Crystal; Space group; Theory; Result
hcp Sc; P63/mmc; r2SCAN+rVV10; "volume of the unit cell (2 atoms) 49.49 Å³; volume per atom 24.74 Å³"
Bi2IrO7; Pc; r2SCAN+rVV10; "cell volume V (Z = 8) 1081 Å³; volume per atom 13.51 Å³"
Co2N; Pnnm; SevenNet-l3i5 (machine-learned potential); unit cell volume (6 atoms) 55.19 Å³
GeV2S4; Fd-3m; r²SCAN; "cell volume 1037 Å³; number of formula units Z 8"
In2C3N6; C2/m; HSE; unit cell volume (Z = 2) 256.7 Å³
C6H8N4O2; P21/c; r2SCAN+rVV10; unit cell volume (Z = 2) 308.4 Å³
Zr3RuCd2; P4/mmm; DFT-LDA; conventional cell volume (Z = 1) 115.0 Å³
Nowotny–Juza LiZnP; -; vdW-DF-cx; "cell volume V 185.5 Å³; number of atoms in the cell 12"
RuV4S8; P63/mmc; r²SCAN; "cell volume V 413.7 Å³; number of atoms in the cell 26"
GeS3; P1; r2SCAN+rVV10; unit cell volume (Z = 2) 206.2 Å³
Rb2CuAuO4; Amm2; WC; "cell volume V 334.2 Å³; number of formula units Z 2"
TiNbAl; P63/mmc; MACE-MPA-0 (machine-learned potential); "volume of the unit cell (Z = 2) 100.9 Å³; volume per atom 16.81 Å³"